First-principles data

Task: estimate the r2SCAN meta-GGA result for the (100) surface of Ag2GaAl6 (C2/m, monoclinic) (16.9-Å-thick slab).
Answer: electronic DOS in a window of about ±0.2 eV centered on the Fermi energy 0.419 states/eV per atom

In the lab, unstrained TiO2 (anatase, I41/amd) shows a refractive index of 2.554 (at 589 nm).
Task: estimate the LAK result for anatase titanium(IV) oxide (-1.5% strain applied along the [100] axis).
Answer: threshold energy for strong absorption (10 per micrometer) 3.349 eV, 589 nm reflectivity 19.58 %, n at 589 nm 2.588, absorption index k at 589 nm 0.000, n at 193 nm 1.959 and absorption index k at 193 nm 1.047

Q: What does spin-polarised G₀W₀@r2SCAN (with r2SCAN+U's spin-orbit coupling added) give for monoclinic sodium nickel dioxide (start: r²SCAN)?
A: The QP gap Eg (G0W0/r2SCAN, with spin-orbit interaction) is 1.13 eV, the exchange splitting of the conduction band edge from G0W0 on top of r2SCAN including spin-orbit coupling is 0.00 eV and the spin-orbit-corrected offset of the lowest empty d level above EC in single-shot GW starting from r2SCAN is 0.00 eV.

Task: estimate the CCSD(T) embedded in RPA+ result for a neutral O vacancy (VO) (on the site with bonds of Zr 2.15, Zr 2.17, Zr 2.26, Zr 2.27 Å) in ZrO2 (zirconium(IV) oxide) (monoclinic, charge state 0) (remark: this method missed its lab check).
Answer: formation energy with respect to 1/2 O2 in the gas phase 6.90 eV

Task: estimate the r2SCAN meta-GGA result for the 193Ir Mössbauer spectrum of Ba2CaIr4Ge4 (Cmcm).
Answer: ⟨δ⟩ relative to Ir metal -0.24 mm/s

Q: What does r2SCAN meta-GGA give for ZnPuO4 (Pnc2, orthorhombic)?
A: The electron m* (∥ b) is 2.8 m₀, the effective mass of electrons along the crystallographic a axis is 5.6 m₀ and the effective mass of electrons along the crystallographic c axis is 6.1 m₀.

Q: What does r2SCAN meta-GGA give for Ba2Ga6O11 (Pnnm, orthorhombic)?
A: The optical permittivity ε_opt is 3.47, the ε0 − ε∞ is 8.92, the refr. index is 1.86, the birefringence δ is 0.008, the normal-incidence reflectivity from ε∞ is 0.091 and the optical polarizability is 27.8 Å³ per formula unit.

Task: estimate the r2SCAN meta-GGA result for RuRh7Pt4 (P-3m1, trigonal).
Answer: E_f -0.01 eV per atom